Calculated properties

Al₄CuPdSr₂ (space group Amm2) / r2SCAN meta-GGA / wavelength (dip in reflectance) 530 nm / reflectance (dip in reflectance) 44 %
a-Al₂O₃ with a crystalline Ta₃Pb overlayer, with 7 interfacial O atoms per nm² / r2SCAN with HSE06 band edges (remark: a learned potential made the glass; doubtful) / hole barrier 4.046 eV
Zn2BeO3 (space group Imm2), electrons / HSE06 + spin-orbit coupling / highest power factor over relaxation time (300 K) 2.4 ×10¹⁰ W/(m K² s) / highest power factor over relaxation time (600 K) 6.6 ×10¹⁰ W/(m K² s) / highest power factor over relaxation time (900 K) 12 ×10¹⁰ W/(m K² s)
PaFrS₃ (space group Pm3̄m) / r2SCAN+rVV10 shifted to the HSE06 gap / direct absorption at 589 nm 4.4 per μm / efficiency of an ideal solar cell 0.5 μm thick by direct absorption 21.1 %
Fe₄YSi₆ (space group I4̄2m) / r2SCAN meta-GGA / largest spin moment within a sphere 0.68 μB / best other order less best altermagnet -32 meV per magnetic atom
SnV₂HfS₈ (space group Pm), 2D sheet, 1 layer / r2SCAN+D3(BJ) / magnetic moment 0.17 μB per atom
W₂Ta₂O₁₁ (space group R3̄m) / DD-r2SCANH with spin-orbit coupling / excess of the least direct gap over the band gap by DD-r2SCANH 0.00 eV
BeCu₁₂La (space group Fm3̄c) / r2SCAN meta-GGA / electrons per atom (filled shells, La 5d) 2.3 / band centre from the Fermi level (filled shells, La 5d) -2.67 eV / electrons per atom (filled shells, La 4f) 0.2 / band centre from the Fermi level (filled shells, La 4f) -2.04 eV / electrons per atom (filled shells, Cu 3d) 9.8 / band centre from the Fermi level (filled shells, Cu 3d) -3.20 eV
Pu₃Cl₇F (space group Cm) / r2SCAN+rVV10 / volume 29.2 Å³ per atom
CrGaSe3 (space group Cc), Pb substituting for Cr, 1 in 6 / DFT-LDA (remark: doubtful: it includes the strain energy of another functional's geometry) / substitution energy 0.85 eV
Sn₂O₃ (space group R3̄), Cl on the O site (Cl_O), in the growth that favours it most / r2SCAN+rVV10 with HSE06 band edges (remark: further charges may be stable) / formation energy with Fermi level at valence band top (charge +1) -0.04 eV / formation energy with Fermi level at valence band top (charge -1) 3.00 eV
PdSr₂H₄ (space group Pnma) / r2SCAN meta-GGA / nearest neighbours (Pd–H) 1.75 Å / nearest neighbours (Sr–H) 2.55 Å
calcium peroxide (001) on an indium phosphide (110) substrate / r2SCAN+rVV10 / work of separation 1.16 J/m² / shortest distance across 1.56 Å / interface dipole -0.68 eV
Rb2DyHoTe4 (space group P2/m) / r2SCAN+rVV10 / electron mass (along b) 0.41 m_e / electron mass (at 2° from a) 0.42 m_e / electron mass (at 2° from the normal to the ab plane) 0.71 m_e
Mo₂GaC(0001) on a SrTl(111) substrate / r2SCAN+rVV10 / work of separation 2.56 J/m² / shortest distance across 2.82 Å / contact potential 1.12 eV
beta-Ga2O3 (space group C2/m), interstitial H next to interstitial O / PBE0 / binding energy (positive if they attract) (H_i(+1) + O_i(+1) → H_i–O_i(+2)) -0.24 eV / binding energy (positive if they attract) (H_i(+1) + O_i(0) → H_i–O_i(+1)) 0.32 eV / binding energy (positive if they attract) (H_i(+1) + O_i(-2) → H_i–O_i(-1)) 1.80 eV
(113) Sn₄CuPtLa₂ surface (space group Amm2), top layer Pt, then Sn and, on the other side, top layer Cu, then Sn / r2SCAN meta-GGA / mean surface energy 0.74 J/m² / mean tensile surface stress averaged over directions 1.1 N/m
Al₄ZnPd₅ (space group P4/mmm) / r2SCAN meta-GGA / electrons per atom (filled shells, Pd 4d) 9.4 / band centre from the Fermi level (filled shells, Pd 4d) -3.98 eV / electrons per atom (filled shells, Zn 3d) 10 / band centre from the Fermi level (filled shells, Zn 3d) -7.59 eV / electrons per atom (filled shells, Al 3p) 2.2 / band centre from the Fermi level (filled shells, Al 3p) -4.31 eV
PtHfBa (space group P4/nmm) / r2SCAN meta-GGA / permittivity at 633 nm (ε1) -0.13 / permittivity at 633 nm (ε2) 14
AuZnAg₂F₆ (space group P1̄) / r2SCAN meta-GGA / electron density of states mass 4.0 m_e / effective density of conduction states at 300 K 2e+20 per cm³ / distance to the next conduction band of its spin 0.68 eV / hole mass 6.9 m_e / hole density of states mass 8.1 m_e / effective density of valence states at 300 K 5.8e+20 per cm³
K2Ag2GeS4 (space group Fddd) / r2SCAN meta-GGA / strongest infrared line 348 cm-1 / strongest infrared line's intensity 469 km/mol / total infrared intensity 1825 km/mol / highest polar longitudinal frequency 386 cm-1
Ta3NbCo4Ge4 (space group P-43m), +1% uniaxial strain along [110] / HSE06 hybrid DFT / lowest optical phonon at the zone centre (negative if imaginary) 118.9 cm⁻¹
Bi₂Zr₈S (space group C2/m) / r2SCAN meta-GGA / absorption of a small sphere in water (400 to 700 nm) 14 μm²/μm³ / absorption of a small sphere in water (700 to 1350 nm) 5.1 μm²/μm³
Bi₂Se₃O₁₀ (space group C2/c) / r2SCAN meta-GGA / density 6.00 g/cm³ / energy above competing phases -21 meV/atom / cohesive energy 3.71 eV/atom
L21 SnRu₂Zr / HISS (remark: doubtful) / calculated band gap 0.83 eV
Ba₃Si₆O₁₂N₂ (space group P3̄), electrons as charge carriers / HSE06 + spin-orbit coupling / Seebeck coefficient at 600 K (doping 1e+18 per cm³) -491 μV/K / Seebeck coefficient at 600 K (doping 1e+19 per cm³) -296 μV/K / Seebeck coefficient at 600 K (doping 1e+20 per cm³) -123 μV/K
C₈H₂₄AlGe₂P (space group P1̄) / r2SCAN+rVV10 / electron density of states mass 4.4 m_e / effective density of conduction states at 300 K 2.3e+20 per cm³ / distance to the next conduction band 0.35 eV / hole mass 7.2 m_e / hole density of states mass 6.4 m_e / effective density of valence states at 300 K 4e+20 per cm³
TaMg₂N₃ (space group C2/m) / HSE06 hybrid DFT / calculated least direct gap 2.54 eV / calculated band gap with spin-orbit coupling 2.11 eV
Y4AsPSe2 (space group P2/m) / r2SCAN meta-GGA / electron phonon coupling lambda 0.30 / three lowest branches share of lambda 10 % / superconducting temperature 0.00 K / superconducting temperature anisotropic 0.00 K / Sommerfeld coefficient with phonon enhancement 8.5 mJ/(K² mol of formula units) / states of both spins at Fermi level 0.35 per eV per atom
Rb2CoPu3O12 (space group R-3m) / r2SCAN meta-GGA / net spin moment (with spin-orbit coupling) 2.84 μB per formula unit
NiZrGe (space group Pnma) / r2SCAN meta-GGA / colour CIELAB (L*) 75 / colour CIELAB (a*) 1 / colour CIELAB (b*) 1 / colour CIELAB (C*) 2
(203) Ni₂Se surface (space group P4/nmm), no spin / r2SCAN meta-GGA (remark: perhaps lowered by a distortion) / surface energy 0.12 J/m²